DFT results

crystal; space group; theory; average Rh-site bond length (12 nearest neighbors) [Å]
Al3Rh; C2/c; DFT (r2SCAN); 2.719